Computed values

iridium(VI) oxide (R-3c, #167), interstitial N | r2SCAN | volume that one added N atom takes up: 24.6 Å³ | change of the cell's net moment with one N atom added: 1.59 μB
ordered W0.5Mo0.5S0.5Se1.5 (P21/m, #11), two-dimensional (2D) nanosheet, 1 layer | PET-MAD-S 1.6+D3(BJ) (machine-learned potential) | cleavage energy: 0.43 J/m2
Tb4CoCd (F-43m, #216) | r2SCAN | shear modulus: 26 GPa | Young's modulus: 69 GPa
Sc8CoCu2 (100) (C2/m, #12), Sc termination above Cu | r2SCAN | surface energy: 1.49 J/m2
Ba3ZnSb2O9 (P-3m1, #164), at 600 K | r2SCAN | frequency below which heat is carried (50%): 59 cm-1 | frequency below which heat is carried (90%): 220 cm-1
C24H19NO5S (P1, #1) | r²SCAN+rVV10 | shear modulus: 6.1 GPa | Young's modulus: 15.9 GPa | Poisson ratio: 0.30 | density: 1.50 g/cm³ | hydrostatic bulk modulus: 12.6 GPa | universal anisotropy index: 1.6
RbLiSnSb2 (I-4m2, #119) | r²SCAN+rVV10 | interband ε2 (0.5 eV): 5.2 | interband ε2 (0.75 eV): 8.4 | interband ε2 (1 eV): 4.9 | interband ε2 (1.25 eV): 2.9 | interband ε2 (1.5 eV): 2.5 | interband ε2 (2 eV): 4.0
V2IrC (R3m, #160), +1% uniaxial strain along [11-20] | PBEsol | lowest optical phonon at the zone centre (negative if imaginary): 113.5 cm⁻¹